Calculated properties

r2SCAN+rVV10 gives HC(NH2)2FeS2 (P-1) a density ρ of 2.04 g cm⁻³, an energy relative to the most stable decomposition products of 59 meV per atom and an atomization energy per atom of 3.98 eV/atom.